NiO4Sr3 (space group Pm-3m)
functional: r²SCAN
remark: not the ground state; doubtful
electron band mass: 1.35 mₑ

In2S5 (space group C2/c)
functional: r2SCAN+rVV10 shifted to the HSE06 gap
static refractive index n(0): 2.57
clamped-ion dielectric permittivity ε(∞): 6.59
refractive index at 589 nm: 2.84
birefringence in the long-wavelength limit: 0.208
birefringence Δn at 589 nm: 0.352
absorption threshold for vertical transitions at α = 1 μm⁻¹: 2.00 eV

BaCu (space group Pnma)
functional: r²SCAN
E_hull: 46 meV atom⁻¹
cohesive energy per atom: 2.96 eV per atom
theoretical density: 4.74 g cm⁻³

KV(SO4)2 (space group C2/m)
functional: r2SCAN+U
electron occupation of the 3p subshell per potassium atom: 6.0
centroid of the occupied K 3p PDOS (E_VBM = 0): -12.03 eV
electron occupation of the 3d subshell per vanadium atom: 3.0
centroid of the occupied V 3d PDOS (E_VBM = 0): -2.30 eV
electron occupation of the 3p subshell per sulfur atom: 1.2
centroid of the occupied S 3p PDOS (E_VBM = 0): -7.55 eV